First-principles data

At the r2SCAN+rVV10 level, Ra3Ti2S7 [I4/mmm] shows an energy above hull (E_hull) of 42 meV atom⁻¹, a cohesive energy of 5.03 eV per atom, a calculated density of 5.55 g cm⁻³ and a formation energy E_f calculated with spin–orbit coupling (SOC) of -1.997 eV per atom.

According to r2SCAN+rVV10, TlCuHfTe2Se [Cmcm, no. 63] has an energy above hull (E_hull) of 5 meV atom⁻¹, a cohesive energy of 4.23 eV per atom, a calculated density of 8.34 g cm⁻³ and a formation energy E_f calculated with spin–orbit coupling (SOC) of -0.719 eV per atom.

At the r2SCAN+U+rVV10 level, CsMnInCl6 [P312, no. 149] shows an energy above hull (E_hull) of 28 meV atom⁻¹ and a calculated density of 2.97 g cm⁻³.

At the r2SCAN+U level, Ba4ZrV3O12 [C2] shows an energy above hull (E_hull) of 44 meV atom⁻¹ and a calculated density of 5.94 g cm⁻³.

According to DFT-r2SCAN, CaCu2Si8O20 [P-421c] has an energy above hull (E_hull) of 71 meV atom⁻¹, a cohesive energy of 5.96 eV per atom and a calculated density of 2.99 g cm⁻³.

According to r2SCAN+U, Ca2PtPuO6 [C2/m] has an energy above hull (E_hull) of 124 meV atom⁻¹ and a calculated density of 7.24 g cm⁻³.

According to DFT-r2SCAN, Ca3ZnO4 [P4/mmm, no. 123] has an energy above hull (E_hull) of 84 meV atom⁻¹, a cohesive energy of 5.13 eV per atom and a calculated density of 4.04 g cm⁻³.

At the r2SCAN+rVV10 level, Fr5TlBr6 [C2/m, no. 12] shows an energy above hull (E_hull) of 60 meV atom⁻¹, a calculated density of 5.27 g cm⁻³ and a formation energy E_f calculated with spin–orbit coupling (SOC) of -1.745 eV per atom.